Calculations on BaCoGa6 in P4/mmm with PBEsol+DMFT yield a largest screened d-shell local moment in the paramagnetic phase of 0.278 μ_B and a maximum instantaneous local moment of a d shell of 1.377 μ_B. With PBEsol+DMFT, we obtain for TaMo2CrN2 in P4mm a largest screened d-shell local moment in the paramagnetic phase of 2.368 μ_B and a maximum instantaneous local moment of a d shell of 2.853 μ_B. Calculations on FeNi9Cu2 in P4/mmm (-2.4% [001] uniaxial strain) with PBEsol+DMFT yield a largest screened d-shell local moment in the paramagnetic phase of 2.494 μ_B and a maximum instantaneous local moment of a d shell of 2.728 μ_B. Calculations on CrFeIr6 in Pmma (2/2 superlattice) with PBEsol+DMFT (remark: not the ground state) yield a largest screened d-shell local moment in the paramagnetic phase of 1.368 μ_B, a maximum instantaneous local moment of a d shell of 2.219 μ_B and a quasiparticle mass renormalisation of 1.661. Calculations on Co2Ni2Cu3 in Imm2 (at 8 GPa) with PBEsol+DMFT yield a largest screened d-shell local moment in the paramagnetic phase of 1.126 μ_B, a maximum instantaneous local moment of a d shell of 1.658 μ_B and a quasiparticle mass renormalisation of 2.691. With PBEsol+DMFT, we obtain for NbSi4C5 in I-4 a largest screened d-shell local moment in the paramagnetic phase of 0.296 μ_B, a maximum instantaneous local moment of a d shell of 1.648 μ_B and a quasiparticle mass renormalisation of 1.177. With PBEsol+DMFT, we obtain for V3Te4 in C2/m a largest screened d-shell local moment in the paramagnetic phase of 2.335 μ_B and a maximum instantaneous local moment of a d shell of 2.762 μ_B. Calculations on RhNiZn2 in Fm-3m with PBEsol+DMFT yield a largest screened d-shell local moment in the paramagnetic phase of 0.082 μ_B, a maximum instantaneous local moment of a d shell of 1.014 μ_B and a quasiparticle mass renormalisation of 1.340. With PBEsol+DMFT, we obtain for MnRu2Co3 in C2/m (using the MnFe2Co3 cell parameters) a largest screened d-shell local moment in the paramagnetic phase of 2.260 μ_B and a maximum instantaneous local moment of a d shell of 2.783 μ_B. Calculations on a neutral C vacancy in CdNiC2O6 in R-3 (40-atom cell) with PBEsol+DMFT yield a largest screened d-shell local moment in the paramagnetic phase of 1.854 μ_B and a maximum instantaneous local moment of a d shell of 1.891 μ_B. Calculations on PdTeI2 in P2_1/m ([100], [010] shear strain component = +0.75%) with PBEsol+DMFT yield a largest screened d-shell local moment in the paramagnetic phase of 0.000 μ_B, a maximum instantaneous local moment of a d shell of 0.713 μ_B and a quasiparticle mass renormalisation of 1.012. Calculations on TiMoS2Te2 in P3m1 with PBEsol+DMFT yield a largest screened d-shell local moment in the paramagnetic phase of 0.118 μ_B and a maximum instantaneous local moment of a d shell of 1.778 μ_B.